First-principles data

* MoTaZr2C4(11-20) surface (R3m, No. 160), 6.4 Å thick film: HSE06 DOS near E_F (about ±0.2 eV) 0.299 states/eV per atom